Ga(001) (Cmce) deposited on HfZrO4(001) (P-1) [baddeleyite (001)] was studied in r²SCAN+rVV10 (remark: this method failed a lab check: work of separation), where its interfacial work of separation equals 0.86 J/m^2.
P63/m Nb3Te4(10-10) on Pca21 ZrO2(100) was studied in r²SCAN+rVV10 (remark: this method failed a lab check: work of separation), where its interfacial work of separation equals 1.12 J/m^2.
the Au(001)/YF3(111) interface was studied in r²SCAN+rVV10 (remark: this method failed a lab check: a work of adhesion's change between two substrates), where its interfacial work of separation equals 0.48 J/m^2, its W_ad (capped at 2γ_metal) equals 0.48 J/m^2 and its Young contact angle θ_Y equals 131 °.
Bi4Se3(0001) (R-3m) deposited on GeO2(100) (P4_2/mnm) was studied in r²SCAN+rVV10 (remark: this method failed a lab check: work of separation), where its interfacial work of separation equals 0.323 J/m^2.
Within r²SCAN+rVV10, C2/m As2Te3(100) on P-3m1 TiS2(0001) is found to have an interfacial work of separation of 0.23 J/m^2, a d_min (film–substrate) of 3.19 Å and a potential step due to the interface dipole of -1.30 eV.
SnNb2O6(100) (C2/c) deposited on MoSe2(0001) (P6_3/mmc) was studied in r²SCAN+rVV10, where its interfacial work of separation equals 0.218 J/m^2, its d_min (film–substrate) equals 3.42 Å and its potential step due to the interface dipole equals 0.0368 eV.
Within r²SCAN+rVV10, PrPt2(111) (Fd-3m) deposited on Ru(0001) (P6_3/mmc) is found to have an interfacial work of separation of 3.66 J/m^2, a d_min (film–substrate) of 2.70 Å and a contact potential difference Φ(PrPt2) − Φ(Ru) of -1.10 eV.
Within r²SCAN+rVV10, P-3m1 SrMg2N2(0001) on P61 In2Se3(10-10) is found to have an interfacial work of separation of 0.82 J/m^2, a d_min (film–substrate) of 2.16 Å and a potential step due to the interface dipole of -1.92 eV.
MgPdF6(01-12) (R-3) deposited on HfO2(010) (Pbca) was studied in r²SCAN+rVV10, where its interfacial work of separation equals 1.43 J/m^2, its d_min (film–substrate) equals 2.01 Å and its potential step due to the interface dipole equals 0.70 eV.
Within r²SCAN+rVV10, Sn(110) (I4_1/amd) deposited on ZrS2(0001) (P-3m1) (remark: this method failed a lab check: work of separation) is found to have an interfacial work of separation of 0.40 J/m^2.
Within r²SCAN+rVV10, Pt5Se4(001) (P2_1/c) deposited on BaTiO3(010) (Amm2) (remark: this method failed a lab check: work of separation) is found to have an interfacial work of separation of 0.62 J/m^2.
Within r²SCAN+rVV10, ScNiSb(110) (F-43m) deposited on SrN2O6(110) (Pa-3) is found to have an interfacial work of separation of 1.22 J/m^2, a d_min (film–substrate) of 1.79 Å and a potential step due to the interface dipole of 0.12 eV.
AlF3(01-12) (R-3c) deposited on BaTiF6(01-12) (R-3m), coincidence cell 2 was studied in r²SCAN+rVV10, where its interfacial work of separation equals 0.893 J/m^2, its d_min (film–substrate) equals 1.74 Å and its potential step due to the interface dipole equals 2.33 eV.
the Sr(111)/WB(110) interface was studied in r²SCAN+rVV10, where its interfacial work of separation equals 2.12 J/m^2, its W_ad (capped at 2γ_metal) equals 0.86 J/m^2, its Young contact angle θ_Y equals 0 ° and its equilibrium interface separation d_eq equals 2.27 Å.
Within r²SCAN+rVV10, Rh(100) (Fm-3m) deposited on PbSe(100) (Fm-3m) (remark: this method failed a lab check: work of separation) is found to have an interfacial work of separation of 2.54 J/m^2.
Within r²SCAN+rVV10, La2O3(0001) (P-3m1) deposited on Si3N4(0001) (P6_3/m) is found to have an interfacial work of separation of 3.20 J/m^2, a d_min (film–substrate) of 1.68 Å and a potential step due to the interface dipole of -2.21 eV.
Li(110) (Im-3m) deposited on Fe(110) (Im-3m) was studied in r²SCAN+rVV10, where its interfacial work of separation equals 2.21 J/m^2, its d_min (film–substrate) equals 2.51 Å and its contact potential difference Φ(Li) − Φ(Fe) equals -1.77 eV.
Within r²SCAN+rVV10, Au(111) (Fm-3m) deposited on Cu2GeS3(010) (Cc) (remark: this method failed a lab check: work of separation) is found to have an interfacial work of separation of 1.04 J/m^2.
WSe2(0001) (P6_3/mmc) deposited on BaF2(111) (Fm-3m) was studied in r²SCAN+rVV10, where its interfacial work of separation equals 0.270 J/m^2, its d_min (film–substrate) equals 3.02 Å and its potential step due to the interface dipole equals 0.0537 eV.
Cr(110) (Im-3m) deposited on Ru2Si(010) (Pnma) was studied in r²SCAN+rVV10, where its interfacial work of separation equals 4.99 J/m^2, its d_min (film–substrate) equals 2.46 Å and its contact potential difference Φ(Cr) − Φ(Ru2Si) equals -0.30 eV.
CeO2(110) (Fm-3m) deposited on CuInS2(110) (I-42d) was studied in r²SCAN+rVV10, where its interfacial work of separation equals 1.32 J/m^2, its d_min (film–substrate) equals 1.95 Å and its potential step due to the interface dipole equals -1.74 eV.
Cmcm DyCl3(001) on I4/mcm CsN3(112) was studied in r²SCAN+rVV10, where its interfacial work of separation equals 0.30 J/m^2, its d_min (film–substrate) equals 2.34 Å and its potential step due to the interface dipole equals 1.49 eV.
Zr3GeO8(001) (I-42m) deposited on ScN(100) (Fm-3m) was studied in r²SCAN+rVV10, where its interfacial work of separation equals 1.56 J/m^2, its d_min (film–substrate) equals 2.03 Å and its potential step due to the interface dipole equals 1.62 eV.
Na2S(111) (Fm-3m) deposited on Sb2Se3(100) (Pnma) was studied in r²SCAN+rVV10, where its interfacial work of separation equals 0.23 J/m^2, its d_min (film–substrate) equals 2.96 Å and its potential step due to the interface dipole equals -0.71 eV.
Within r²SCAN+rVV10, Fm-3m CoSi2(110) on Pbcn W2C(010) is found to have an interfacial work of separation of 4.25 J/m^2, a d_min (film–substrate) of 1.96 Å and a contact potential difference Φ(CoSi2) − Φ(W2C) of 0.329 eV.
WSi2(110) (I4/mmm) deposited on Bi2GeO5(100) (Cmc2_1) was studied in r²SCAN+rVV10 (remark: this method failed a lab check: work of separation), where its interfacial work of separation equals 1.86 J/m^2.
Within r²SCAN+rVV10, Pnma SrZnO2(100) on P63mc Al4SiC4(10-10) is found to have an interfacial work of separation of 1.86 J/m^2, a d_min (film–substrate) of 1.73 Å and a potential step due to the interface dipole of -0.667 eV.
Within r²SCAN+rVV10, XeF2(101) (I4/mmm) deposited on MoTe2(0001) (P6_3/mmc) is found to have an interfacial work of separation of 0.243 J/m^2, a d_min (film–substrate) of 3.16 Å and a potential step due to the interface dipole of 0.323 eV.
P63/mmc Tc(0001) on P4/mmm NbIr(101) was studied in r²SCAN+rVV10, where its interfacial work of separation equals 5.19 J/m^2, its d_min (film–substrate) equals 2.69 Å and its contact potential difference Φ(Tc) − Φ(NbIr) equals 0.261 eV.
CeO2(110) (Fm-3m) deposited on CaTiO3(001) (Pnma) was studied in r²SCAN+rVV10, where its interfacial work of separation equals 1.22 J/m^2, its d_min (film–substrate) equals 2.33 Å and its potential step due to the interface dipole equals -0.23 eV.
Within r²SCAN+rVV10, I4/mmm Sr4P2O(001) on P42/mmc PtS(101) is found to have an interfacial work of separation of 1.31 J/m^2, a d_min (film–substrate) of 2.51 Å and a potential step due to the interface dipole of -2.34 eV.
Within r²SCAN+rVV10, Ta(110) (Im-3m) deposited on SrV2O6(100) (Pnma) (remark: this method failed a lab check: work of separation) is found to have an interfacial work of separation of 2.14 J/m^2.